First-principles data

(0001)-oriented Ga4 Ti5 surface in P6_3/mcm, Ga (out of Ti2Ga) termination above Ti3Ga3 by r²SCAN => work function 4.38 eV
(1 0 5)-oriented As1 Sc5 Se4 surface in Immm, As1 Sc5 Se4 termination above As1 Sc5 Se4 by r²SCAN => work function 3.15 eV
LaAuIn in P-62m, (11-21) surface, ending in half a plane of AuIn over La by r²SCAN => work function 3.49 eV
(1 1 0)-oriented Pt3 Rh1 surface in I4/mmm by r²SCAN => work function 5.19 eV
Al1 Zn1 Zr2, (100)-oriented slab, film thickness ca. 11 Å, Miller indices {110} in the underlying tetragonal lattice, Ga substitution at the outermost Al positions by r²SCAN => work function 3.79 eV
BaSrIn in F-43m, (110) surface, 5.8 Å film by mTASK => work function 1.97 eV
(1 0 0)-oriented Al8 Mn4 Zr1 surface in I4/mmm, Al termination above Al and 4 Mn by r²SCAN => work function 4.41 eV
(1 0 0)-oriented Ag1 Y3 surface in Pnma by r²SCAN => work function 3.11 eV
(1 0 0)-oriented Gd1 Ge1 Sc1 surface in I4/mmm, slab thickness = 8.4 Å by GGA-PBEsol => work function 3.33 eV
Ir1 Ti1, (010)-oriented slab, film thickness ca. 8 Å, Miller indices {110} in the underlying tetragonal lattice, Co substitution at the outermost Ir positions by r2SCAN-L => work function 4.05 eV
(0 1 0)-oriented Co1 In2 surface in P-1, In termination above Co by r²SCAN => work function 4.24 eV
(1 0 1)-oriented Ag2 Cu1 Se4 Sn1 surface in I-4, Se termination above Cu, Se and Sn by r2SCAN+rVV10 => work function 5.88 eV
La5Ru19P12 in P-62m, (11-20) surface, ending in 2 P over 2 P and 2 Ru by r²SCAN => work function 4.79 eV
(0 1 0)-oriented ordered Si1.5Ge0.5C surface in Cm, slab thickness = 4.7 Å by GGA-PBEsol => work function 4.71 eV
(2 1 1)-oriented N4 Ta3 Ti1 surface in Pm-3m, a half layer of Ta2N2 termination above TiTaN2 by r²SCAN => work function 4.16 eV
(1 1 2)-oriented La1 P2 Rh2 surface in P4/nmm by r²SCAN => work function 3.86 eV
(1 1 1)-oriented Ge1 Pd2 Sr2 surface in Fdd2, SrPd termination above Sr by r²SCAN => work function 2.74 eV
Ni5Ga3 in Cmmm, (221) surface, ending in NiGa over Ni3Ga by r²SCAN => work function 4.90 eV
(1 1 0)-oriented Nb6 Ti2 Zr1 surface in C2/m, slab thickness = 8.3 Å by HSE => work function 3.70 eV
(1 0 0)-oriented C1 Ca2 Fe2 Ge2 surface in C2/m, a half layer of Ca termination above C by r²SCAN => work function 2.63 eV
(1 0 2)-oriented O2 Ra1 Sc2 surface in I4/mmm by r2SCAN+rVV10 => work function 2.67 eV
Y3CoTe in P21/m, (010) surface, 5.8 Å film by vdW-DF-cx => work function 2.16 eV
(1 1 0)-oriented La1 Sc1 Zn2 surface in P4/mmm, slab thickness = 9.7 Å by r2SCAN+SOC => work function 3.31 eV
(1 0 4)-oriented Au3 Zr5 surface in P4/mmm by r²SCAN => work function 3.94 eV
(0 1 0)-oriented Pd1 Ta5 surface in Cmmm, slab thickness = 13.5 Å by r²SCAN => work function 4.66 eV
(21-30)-oriented Au3 Cu2 K1 surface in P6/mmm by r2SCAN+rVV10 => work function 3.79 eV
(1 0 0)-oriented Ba1 Pd1 Sr3 surface in I4mm, slab thickness = 12.1 Å by r2SCAN+SOC => work function 2.48 eV
Pd3S in Cmcm, (112) surface by r²SCAN => work function 5.16 eV
(10-10)-oriented Al3 Hf2 Ta2 surface in P6/mmm, Hf termination above 2 Al by r²SCAN => work function 3.62 eV
(1 1 2)-oriented C1 Dy1 Fe2 Si1 surface in Cmcm, Fe termination above Si by r²SCAN => work function 3.99 eV
(11-20)-oriented C1 Ga1 Hf2 surface in R-3m, slab thickness = 9.8 Å by r²SCAN => work function 3.45 eV
(0001)-oriented N2 Sc1 Ta1 surface in P6_3/mmc by r²SCAN => work function 3.47 eV